Computed values

shandite-type Co3Sn2S2 | vdW-DF-cx | unit cell volume (hexagonal axes): 317.5 Å³ | number of formula units Z: 3
Co2Pt in Immm, no. 71 | r2SCAN | volume of the conventional unit cell (6 atoms): 75.12 Å³
Co10SnB3 in Fm-3m, no. 225 | r2SCAN | cell volume: 1145 Å³ | number of formula units Z: 8
KSr2AsI2 in P-6m2, no. 187 | PET-MAD-S 1.6 (machine-learned potential) | unit cell volume: 228.6 Å³ | number of formula units Z: 1
Pd4Zn2InSn in P4/mmm, no. 123 | PET-OMAD-S (machine-learned potential) | conventional cell volume: 124.3 Å³ | number of atoms in the cell: 8
SrCu2O2 in I41/amd, no. 141 | PBEsol | conventional cell volume (Z = 4): 285.8 Å³
In7P2AsSb4 in R3m | PBEsol | cell volume V (hexagonal axes): 1302 Å³ | number of atoms in the cell: 42 | volume per atom: 31.00 Å³
Rb3K2I5 in C2/m | r2SCAN | volume of the conventional unit cell (40 atoms): 2164 Å³
Sn2C9Si in P3m1, no. 156 | PBEsol | volume of the conventional unit cell: 114.4 Å³ | number of atoms in the cell: 12
Ba4HfZrPb2O12 in I4/mmm, no. 139 | PW91 | unit cell volume: 631.0 Å³ | number of formula units Z: 2
YMg3AsP2 in R-3m, no. 166 | r2SCAN+rVV10 | cell volume V (hexagonal axes, 42 atoms): 948.8 Å³
Hf2TiS6 in P-1, no. 2 | r2SCAN+D3(BJ) | cell volume: 190.4 Å³ | number of atoms in the cell: 9